Calculated properties

Pb31TeSe32 (P1) by HSEsol => magnetic moment 0.00 μB/formula unit
Dy5 Hf3 N8 (R-3m) by r²SCAN (remark: 4f moments left out) => magnetic moment 0.00 μB per formula unit
Bi3 O2 Te3 (I4/mmm) by r2SCAN+rVV10 => net moment m per formula unit 0.00 μ_B
Mg2 Mn1 N4 P1 (Fmm2) by r2SCAN-L => total spin moment 0.00 μB/formula unit
Co5Ni2Si2Ge2 (P3m1) by GGA-PBEsol => total spin moment 0.34 μB per formula unit
BeScF5 (I-4) by r²SCAN => net magnetic moment 0.00 μB per formula unit
Fe2 N1 (Pnnm) by r²SCAN => net moment per formula unit 0.00 μB
B12 K1 N15 (P1) by r2SCAN+rVV10 => magnetic moment 0.00 μB per formula unit
O4 Ta1 Ti1 (Cmmm) by GGA-PBE => magnetic moment 0.69 μB/formula unit
La1 Rh1 Sn4 V1 (Pnma) by GGA-PBE (remark: another spin order may be lower) => total spin moment 2.46 μB per formula unit
Ba2HfFeO6 (Fm-3m) by optB86b-vdW+SOC (remark: other calculations of this phase find no net moment) => net magnetic moment 2.00 μB per formula unit
Na6H2TeS (Fm-3m) by r²SCAN => magnetic moment 0.00 μB/formula unit